tetragonal AsPdPt5 (P4/mmm, tetragonal) was studied in r²SCAN, where its energy above the convex hull equals 53 meV/atom, its cohesive energy of the solid equals 5.16 eV atom⁻¹, its electronic DOS g(EF) equals 0.76 per eV per atom, its bare Sommerfeld coefficient equals 12.53 mJ/(mol K²), its crystal density equals 17.24 g/cm^3 and its DFT+SOC formation energy equals -0.089 eV atom⁻¹.
Within r²SCAN, Y2RhPt3In2 (P3m1) is found to have an energy above the convex hull of 28 meV/atom, a cohesive energy of the solid of 5.42 eV atom⁻¹, an electronic DOS g(EF) of 0.41 per eV per atom, a bare Sommerfeld coefficient of 7.76 mJ/(mol K²), a crystal density of 11.38 g/cm^3 and a DFT+SOC formation energy of -0.959 eV atom⁻¹.
Within r²SCAN, rhombohedral F6PdZr (R-3, rhombohedral) is found to have a Cv (T = 50 K) of 44.0 J/(mol K), a Cv (T = 100 K) of 95.2 J/(mol K), a Cv (T = 200 K) of 148.0 J/(mol K), a Cv (T = 298 K) of 170.4 J/(mol K), a Cv (T = 600 K) of 191.2 J/(mol K) and a Cv (T = 1000 K) of 196.0 J/(mol K).
orthorhombic Cu2Ga7Y3 (Cmmm, orthorhombic) was studied in r²SCAN, where its energy above the convex hull equals 47 meV/atom, its cohesive energy of the solid equals 3.91 eV atom⁻¹, its electronic DOS g(EF) equals 0.38 per eV per atom, its bare Sommerfeld coefficient equals 10.8 mJ/(mol K²) and its crystal density equals 6.57 g/cm^3.
Within PBEsol+DMFT, PdPbS (Pca21) is found to have a Sommerfeld coefficient of 1.398 mJ/(mol K²).
Within r²SCAN, NbRh5Ge (P4/mmm) is found to have an energy above the convex hull of 46 meV/atom, a cohesive energy of the solid of 5.85 eV atom⁻¹, an electronic DOS g(EF) of 0.57 per eV per atom, a bare Sommerfeld coefficient of 9.52 mJ/(mol K²) and a crystal density of 10.82 g/cm^3.
Within r²SCAN, tetragonal Ge4Ni15Sc (P4/mmm, tetragonal) is found to have an energy above the convex hull of 20 meV/atom, a cohesive energy of the solid of 4.73 eV atom⁻¹, an electronic DOS g(EF) of 0.60 per eV per atom, a bare Sommerfeld coefficient of 28.2 mJ/(mol K²) and a crystal density of 8.94 g/cm^3.
orthorhombic BaPd10Sr (Pmmm, orthorhombic) was studied in r²SCAN, where its energy above the convex hull equals 1 meV/atom, its cohesive energy of the solid equals 4.11 eV atom⁻¹, its electronic DOS g(EF) equals 0.88 per eV per atom, its bare Sommerfeld coefficient equals 24.8 mJ/(mol K²) and its crystal density equals 9.42 g/cm^3.
orthorhombic MgPdPt (Pnma, orthorhombic) was studied in r²SCAN, where its energy above the convex hull equals 57 meV/atom, its cohesive energy of the solid equals 4.43 eV atom⁻¹, its electronic DOS g(EF) equals 0.35 per eV per atom, its bare Sommerfeld coefficient equals 2.46 mJ/(mol K²), its crystal density equals 11.62 g/cm^3 and its DFT+SOC formation energy equals -0.576 eV atom⁻¹.
Within r²SCAN, BaSrAuIn (Amm2) is found to have an energy above the convex hull of 100 meV/atom, a cohesive energy of the solid of 3.01 eV atom⁻¹, an electronic DOS g(EF) of 0.75 per eV per atom, a bare Sommerfeld coefficient of 7.08 mJ/(mol K²), a crystal density of 6.28 g/cm^3 and a DFT+SOC formation energy of -0.608 eV atom⁻¹.
tetragonal BMgPdRh2 (P4/mmm, tetragonal) was studied in PBEsol+DMFT, where its Sommerfeld coefficient equals 12.400 mJ/(mol K²).
a-S0.84As0.16 was studied in r2SCAN+rVV10 (remark: a learned potential made the glass), where its vibrational entropy (300 K) equals 4.01 k_B per atom and its ZPE equals 41.1 meV/atom.
Within r²SCAN, orthorhombic AlLaRh (Pnma, orthorhombic) is found to have an energy above the convex hull of 17 meV/atom, a cohesive energy of the solid of 5.17 eV atom⁻¹, an electronic DOS g(EF) of 0.57 per eV per atom, a bare Sommerfeld coefficient of 4.05 mJ/(mol K²) and a crystal density of 7.10 g/cm^3.
tetragonal CoNiPt6 (I4/mmm, tetragonal) was studied in PBEsol+DMFT, where its Sommerfeld coefficient equals 110.32 mJ/(mol K²).
Within PBEsol+DMFT, Ni3Pt3Al2 (Fmmm) is found to have a Sommerfeld coefficient of 35.864 mJ/(mol K²).
orthorhombic AlMnTi (Amm2, orthorhombic) was studied in r²SCAN, where its energy above the convex hull equals 56 meV/atom, its cohesive energy of the solid equals 4.14 eV atom⁻¹, its electronic DOS g(EF) equals 0.69 per eV per atom, its bare Sommerfeld coefficient equals 4.86 mJ/(mol K²) and its crystal density equals 4.73 g/cm^3.
tetragonal As2CaCo2 (P4/nmm, tetragonal) was studied in PBEsol+DMFT, where its Sommerfeld coefficient equals 12.355 mJ/(mol K²).
Within r2SCAN+rVV10, amorphous As2S3 (remark: a learned potential made the glass) is found to have a vibrational entropy (300 K) of 4.11 k_B per atom and a ZPE of 37.2 meV/atom.
Within r²SCAN, tetragonal BCCoHf (P4/nmm, tetragonal) is found to have an energy above the convex hull of 58 meV/atom, a cohesive energy of the solid of 6.85 eV atom⁻¹, an electronic DOS g(EF) of 0.23 per eV per atom, a bare Sommerfeld coefficient of 2.20 mJ/(mol K²), a crystal density of 10.48 g/cm^3 and a DFT+SOC formation energy of -0.626 eV atom⁻¹.
tetragonal Cu2MgPd9 (P4/mmm, tetragonal) was studied in r²SCAN, where its energy above the convex hull equals 21 meV/atom, its cohesive energy of the solid equals 4.06 eV atom⁻¹, its electronic DOS g(EF) equals 1.00 per eV per atom, its bare Sommerfeld coefficient equals 28.2 mJ/(mol K²) and its crystal density equals 10.61 g/cm^3.
cubic Mo3Pb (Pm-3n, cubic) was studied in GGA-PBEsol, where its softest optical mode frequency at q = 0 (negative if unstable) equals 72.10 cm⁻¹, its average linear thermal expansion coefficient at 300 K equals 7.333 ppm/°C, its thermodynamic Grüneisen parameter γth at 300 K equals 2.061, its Cp at 300 K equals 97.52 J/(mol K) and its absolute entropy at 298.15 K equals 134.72 J/(mol K).
Within r²SCAN, Y3ZrAl8 (R3m) is found to have an energy above the convex hull of 17 meV/atom, a cohesive energy of the solid of 4.47 eV atom⁻¹, an electronic DOS g(EF) of 0.37 per eV per atom, a bare Sommerfeld coefficient of 10.6 mJ/(mol K²) and a crystal density of 4.07 g/cm^3.
Within PBEsol+DMFT, tetragonal Al2CuNi (I-4m2, tetragonal) is found to have a Sommerfeld coefficient of 4.048 mJ/(mol K²).
Within r²SCAN, YRhH3 (Cmcm) is found to have an energy above the convex hull of 0.0 meV/atom, a cohesive energy of the solid of 4.02 eV atom⁻¹, an electronic DOS g(EF) of 0.10 per eV per atom, a bare Sommerfeld coefficient of 1.15 mJ/(mol K²) and a crystal density of 6.45 g/cm^3.